Calculated properties

MgSn3Te4 [P4/mmm]
functional: r2SCAN+rVV10
remark: metallic, and in good metals electrons carry most of the heat
bulk-to-shear modulus ratio: 1.58
longitudinal sound velocity: 3.79 km/s
vt: 2.22 km/s
average acoustic velocity: 2.46 km/s
Debye temperature: 235 K
amorphous limit of the lattice thermal conductivity: 0.47 W m⁻¹ K⁻¹

Bi1 Sc4 Se3 [Pmmm, #47], uniaxially strained by +1.2% along [010]
functional: r²SCAN
longest Bi bond length in the first coordination shell: 2.929 Å
average transverse strain: -0.155 %

Pb1 Se2 [I4/mcm, #140]
functional: HSE12s
computed E_gap: 0.21 eV

Ag2 Au1 S4 Si1(001) surface [I-42m, #121], outermost layer half a plane of Ag, subsurface 2 S
functional: r²SCAN
average surface stress (fxx + fyy)/2 (positive in tension): 0.3 N/m

Rb2Cr2UTe6 [C2/m]
functional: r2SCAN+rVV10
μ_0M_s: 0.24 T

KCeAgSe3 [P21/m]
functional: r2SCAN+rVV10
conduction-band density-of-states effective mass: 34 m_0
300 K effective density of conduction-band states NC: 5e+21 per cm³
splitting between the lowest and second-lowest conduction bands: 0.00 eV
hole effective mass: 1.4 m_0
valence-band density-of-states effective mass: 4.0 m_0
Nv at 300 K: 2e+20 per cm³

Cu1 H6 Sr2 [I4/mmm, #139]
functional: r²SCAN
free-carrier plasma energy without interband screening: 3.62 eV
smallest principal Drude plasma energy ħω_p: 1.89 eV
energy of the lowest plasmon mode: 2.16 eV
energy width of the transparent range above the plasmon: 0.92 eV
solar energy absorption of an opaque layer: 55 %
T_vis of a 10 nm film: 92 %

ZnS0.109Se0.891 [F-43m, #216], random substitutional alloy
functional: r²SCAN
mixing energy: 3.0 meV atom⁻¹
symmetric Margules parameter W: 0.062 eV per shared site
calculated density: 5.17 g/cm³
excess volume relative to Vegard's law: -0.1 %

Ba3 Np1 O9 Ti2 [P-3m1, #164]
functional: r2SCAN+U
mean Bader atomic volume of barium: 21.9 Å³
mean Bader atomic volume of neptunium: 15.4 Å³
mean Bader atomic volume of titanium: 6.9 Å³
mean Bader atomic volume of oxygen: 13.1 Å³

Al4 Mn1 Se8 Zn1 [P-4, #81]
functional: r2SCAN+rVV10
AFM–PM transition temperature TN: 8.8 K
mean-field ordering temperature: 15 K
paramagnetic Curie temperature θp: -22 K
energy span of the magnon dispersion: 1.9 meV

Rb2KAlP2 [Ibam]
functional: r2SCAN+rVV10 shifted to the HSE06 gap
n∞: 2.37
ε∞: 5.64
optical constant n at 589 nm: 2.79
long-wavelength Δn: 0.052
birefringence at a wavelength of 589 nm: 0.243
direct-transition absorption onset at α = 1 × 10⁴ cm⁻¹: 2.14 eV

Cr1 Fe1 V4 [P4/mmm, #123]
functional: r²SCAN
magnetic moment on the chromium atom: 0.95 μB
magnetic moment on the iron atom: -1.97 μB